- Ti$_{5}$Fe$_{4}$Tl$_{2}$ in No. 65: DFT (r2SCAN) V/N 16.0 A^3/atom
- lithium hexafluorophosphate in No. 148: DFT (r2SCAN) static ε$_{r}$ 5.0
- strontium thioindate in No. 70, tin dopant on an indium site, Wyckoff site 32h, x = 0.12, y = 0.25, z = 0.49: r2SCAN+rVV10 with HSE06 band edges PL FWHM (300 K, hole capture, initial charge 0) 0.50 eV
- Y$_{5}$Te$_{5}$Se$_{2}$ in No. 12: r2SCAN+rVV10 CIE 1976 lightness 59, CIELAB a* 0.00, color parameter b* -11, chroma C* 11
- CsLi$_{2}$LaI$_{6}$ in No. 148: r2SCAN+rVV10 average volume of cesium atoms by Bader partitioning 40.0 Å³, average volume of lithium atoms by Bader partitioning 4.3 Å³, average volume of lanthanum atoms by Bader partitioning 22.8 Å³, average volume of iodine atoms by Bader partitioning 53.4 Å³
- ordered InP$_{0.5}$Sb$_{0.5}$ in No. 160: DFT (r2SCAN) lowest ω$_{opt}$(Γ) (< 0 if imaginary) 30.04 cm⁻¹
- Sc5Ir3 in C2/m: DFT (r2SCAN) mean Bader charge on scandium atoms 1.52 e, mean Bader charge on iridium atoms -2.53 e
- amorphous 38.4SnO$_{2}$–18.5Ga$_{2}$O$_{3}$–18.5In$_{2}$O$_{3}$–24.7ZnO (mol%): r2SCAN+rVV10 (remark: a learned potential made the glass; this method failed its lab check; its conductivities tend to be low) Allen-Feldman thermal conductivity at 300 K 0.784 W m-1 K-1, coefficient of thermal diffusivity at 300 K 0.308 mm²/s
- K4Hg2PoSe in I41/amd, neutral Se vacancy, Se-rich: r2SCAN+rVV10 energy of formation 3.90 eV
- TaVPdAu in No. 99: DFT (r2SCAN) V quadrupolar coupling magnitude 2.11 MHz, highest nuclear quadrupole resonance frequency of vanadium 0.452 MHz, V$_{zz}$ at the Pd nucleus -7.43 ×10²¹ V/m², asymmetry parameter of the electric field gradient at Pd 0.05, Pd quadrupolar coupling magnitude 119 MHz, highest nuclear quadrupole resonance frequency of palladium 35.6 MHz
- Zr$_{3}$GeO$_{8}$ in No. 121: DFT (r2SCAN) LTC in the direction of easiest heat flow at 300 K from the phonon Boltzmann equation at the r2SCAN level 4.92 W m-1 K-1
- rhombohedral lanthanum nickel manganese oxide in No. 148: r2SCAN+U valence band effective density of states N$_{v}$ at 300 K 9.7e+19 cm^-3, energy separation to the next valence band of the same spin 0.02 eV, magnitude of the VBM offset between spin channels 0.61 eV